DFT results

At the HSE06 level, tetragonal Zn4RhCu in I4/mmm, No. 139 shows a ΔHf of -0.3 eV per atom.
According to r²SCAN, monoclinic AgGaSn3 in C2/m, No. 12 has a ΔHf of 0.2 eV per atom.
At the r²SCAN level, hexagonal SnTaS2 in P63/mmc, No. 194 shows a ΔHf of -0.9 eV per atom.
At the PBEsol level, TaMo2 in P63/mmc shows a ΔHf of 0.1 eV per atom.